Task: estimate the HSE06 hybrid DFT result for Ta2AgGa5 [P4/mmm].
Answer: cell volume V 130.7 Å³ and number of atoms in the cell 8

Task: estimate the r2SCAN meta-GGA result for VNi3Pt3 [P63/m].
Answer: cell volume V 182.3 Å³, number of atoms in the cell 14 and volume per atom 13.02 Å³

Task: estimate the MACE-MPA-0 (machine-learned potential) result for ordered PtCoGe0.5Si1.5 [Pm].
Answer: cell volume V 110.8 Å³ and number of atoms in the cell 8

Q: What does r2SCAN meta-GGA give for W2ZnC [R-3m]?
A: The cell volume V (hexagonal axes) is 155.9 Å³, the number of atoms in the cell is 12 and the volume per atom is 12.99 Å³.

Task: estimate the PET-OMAD-S (machine-learned potential) result for fluorite-type ScH2 [Fm-3m].
Answer: cell volume V 105.4 Å³, number of atoms in the cell 12 and volume per atom 8.787 Å³

Q: What does PET-OMat-S (machine-learned potential) give for Pd13Sn2 [P-1]?
A: The cell volume V is 238.0 Å³ and the number of formula units Z is 1.

Q: What does DFT-LDA give for Al3BP3Sb [P3m1]?
A: The cell volume V (8 atoms) is 157.0 Å³.

Task: estimate the r2SCAN meta-GGA result for MgHgS2 [I-42d].
Answer: cell volume V (16 atoms) 387.7 Å³

Task: estimate the PET-OMat-S (machine-learned potential) result for CoMg4 [Pm-3m].
Answer: cell volume V 112.2 Å³, number of formula units Z 1 and volume per atom 22.44 Å³

Task: estimate the r2SCAN meta-GGA result for Y2Fe2B2CN [P4mm].
Answer: cell volume V (Z = 1) 96.40 Å³

Task: estimate the PET-OMAD-S (machine-learned potential) result for Sc4IrAu2Zn [R-3m].
Answer: cell volume V (hexagonal axes) 431.5 Å³, number of formula units Z 3 and volume per atom 17.98 Å³

Q: What does SevenNet-l3i5 (machine-learned potential) give for KLuFeCl6 [P312]?
A: The cell volume V is 260.3 Å³ and the number of atoms in the cell is 9.

Q: What does r2SCAN meta-GGA give for NiTeSe [C2/m]?
A: The cell volume V (Z = 4) is 250.3 Å³.

Q: What does r2SCAN meta-GGA give for Mn5AgGe4 [P4/nmm]?
A: The cell volume V is 325.6 Å³ and the number of formula units Z is 2.

Q: What does r2SCAN meta-GGA give for MgFeAg2 [Pmma]?
A: The cell volume V (80 atoms) is 1296 Å³.

Task: estimate the r2SCAN+U+rVV10 result for Co2TeO6 [P-31m].
Answer: cell volume V 97.56 Å³, number of atoms in the cell 9 and volume per atom 10.84 Å³

Q: What does SCAN+rVV10 give for TaSnS3Se [P3m1]?
A: The cell volume V is 130.4 Å³ and the number of formula units Z is 1.

Task: estimate the SevenNet-0 (machine-learned potential) result for Fe2Co3Ni [Cm].
Answer: cell volume V 130.8 Å³ and number of formula units Z 2

Q: What does r2SCAN meta-GGA give for NaMg2CoH8 [P-3m1]?
A: The cell volume V is 119.0 Å³ and the number of formula units Z is 1.

Q: What does DFT (PBEsol) give for Ba3SrH4N4 [Imm2]?
A: The cell volume V is 406.0 Å³ and the number of formula units Z is 2.

Q: What does DFT (PBEsol) give for CPb3 [Pmmn]?
A: The cell volume V (8 atoms) is 223.1 Å³.

Q: What does r2SCAN+rVV10 give for NaPr2RuO6 [P2_1/c]?
A: The cell volume V (20 atoms) is 258.2 Å³ and the volume per atom is 12.91 Å³.

Task: estimate the DFT (PBEsol) result for AgInSn2 [P4/mmm].
Answer: cell volume V 94.28 Å³ and number of formula units Z 1

Task: estimate the r2SCAN+rVV10 result for Sb(N3)3 [R-3].
Answer: cell volume V (hexagonal axes, 60 atoms) 840.6 Å³ and volume per atom 14.01 Å³

Q: What does PET-OMat-S (machine-learned potential) give for Sc2AlBN4 [Pm]?
A: The cell volume V is 80.89 Å³ and the number of formula units Z is 1.

Q: What does r2SCAN meta-GGA give for Y2Ge [Ima2]?
A: The cell volume V is 4070 Å³ and the number of formula units Z is 52.

Task: estimate the PET-OMAD-S+D3(BJ) (machine-learned potential) result for 2H-SnS2 [P-3m1].
Answer: cell volume V (3 atoms) 63.00 Å³ and volume per atom 21.00 Å³

Q: What does DFT-LDA give for FeF3 [Pm-3m]?
A: The cell volume V is 54.43 Å³ and the number of atoms in the cell is 4.

Task: estimate the r2SCAN+rVV10 result for Sc2MgAl5 [P4/mmm].
Answer: cell volume V 141.7 Å³ and number of formula units Z 1

Task: estimate the rev-vdW-DF2 result for HfZr2TaSe8 [P2/m].
Answer: cell volume V 288.8 Å³, number of formula units Z 1 and volume per atom 24.07 Å³

Task: estimate the r2SCAN+U result for Ni3Mn2NbO8 [C2/m].
Answer: cell volume V (28 atoms) 310.8 Å³

Task: estimate the r2SCAN meta-GGA result for Ca6Cd2N [Fm-3m].
Answer: cell volume V (Z = 4) 1030 Å³ and volume per atom 28.61 Å³